We ran HISS on a (001)-oriented surface of tetragonal NbMn4P2 (niobium manganese phosphide) (space group P42/mnm, #136) (3.6 Å film) (remark: doubtful: it includes the strain energy of another functional's geometry) and found that its γ_surf is 2.8 J/m².
We ran r2SCAN+rVV10 on the monoclinic In2Ge2O7 (111) surface and found that its γ_surf is 1.3 J/m².
When a (111)-oriented surface of monoclinic Y4ZrIr2 intermetallic (space group C2/c, #15) is calculated with DFT-r2SCAN, the γ_surf is 1.2 J/m².
We ran vdW-DF3-opt2 on the (100) surface of Rb2NaHgF6 (space group I4/m) (12.3 Å film) (remark: doubtful: it includes the strain energy of another functional's geometry) and found that its γ_surf is 0.4 J/m².
When the monoclinic ZnNa2B6O11 (100) surface (space group C2/c, #15) (top layer a half-occupied layer of ZnO, then O) is calculated with DFT-r2SCAN, the γ_surf is 0.7 J/m².
When a (111)-oriented surface of orthorhombic YVO4 (yttrium vanadium oxide) (space group Cmc21, #36) is calculated with DFT-r2SCAN, the γ_surf is 0.8 J/m².
We ran r2SCAN+rVV10 on the trigonal Si2Te3 (0001) surface (space group P-31m, #162) and found that its γ_surf is 0.2 J/m².
We ran DFT-r2SCAN on the (120) surface of Hf5As4 (space group I4/m) and found that its γ_surf is 1.0 J/m².
We ran DFT-r2SCAN on a (10-10)-oriented surface of hexagonal ZrMn2 intermetallic (space group P63/mmc, #194) and found that its γ_surf is 1.8 J/m².
When a (221)-oriented surface of orthorhombic Y3AlO6 (yttrium aluminum oxide) (space group Cmc21, #36) is calculated with DFT-r2SCAN (remark: may be polar), the γ_surf is 1.3 J/m².
When a (100)-oriented surface of tetragonal LaSnO (lanthanum tin oxide) (space group P4/nmm, #129) (6.1 Å film) is calculated with DFT-r2SCAN, the γ_surf is 0.7 J/m².
When a (301)-oriented surface of tetragonal Tm2CdGe2 (thulium cadmium germanide) (space group P4/mbm, #127) is calculated with DFT-r2SCAN, the γ_surf is 1.2 J/m².